At the r²SCAN level, Nb7Ni6 mu phase shows a volume of 14.3 Å³/atom.